DFT results

| Compound | Space group | Theory | Minimum yttrium–gold bond distance d$_{min}$ [Å] | Minimum yttrium–magnesium bond distance d$_{min}$ [Å] |
|---|---|---|---|---|
| Y$_{5}$Mg$_{4}$Au | P4/mmm, tetragonal | r²SCAN | 3.13 | 3.26 |